Calculated properties

r2SCAN predicts that Zn$_{2}$Pd$_{2}$Ca (#139) has a crystallographic density D$_{x}$ of 6.819 g/cm^3, an average nearest-neighbor distance of 2.654 Å, a lattice parameter a of 4.094 Å, a unit-cell parameter c of 11.15 Å and a ⟨d$_{NN}$⟩ (Pd site, 5-fold coordination) of 2.543 Å.
HSE06 gives NaLa5Mg4W4O24 (Cm) a crystallographic density D$_{x}$ of 6.67 g/cm^3 and a decomposition energy ΔE$_{d}$ (compound minus competing phases) of 14 meV/atom.
r2SCAN+rVV10 gives Ta4Ru (I4/m) a crystallographic density D$_{x}$ of 16.25 g/cm^3, a decomposition energy ΔE$_{d}$ (compound minus competing phases) of 8 meV/atom, a crystal binding energy relative to isolated atoms of 8.19 eV/atom and a DOS at E$_{F}$ of 0.56 per eV per atom.
r2SCAN gives CoZr$_{3}$ (#62) a crystallographic density D$_{x}$ of 6.86 g/cm^3, a crystal binding energy relative to isolated atoms of 5.57 eV/atom and a DOS at E$_{F}$ of 1.207 per eV per atom. In experiments on CoZr3 (PuBr3 (BRe3) type, Cmcm), the density is 7.07 g/cm³.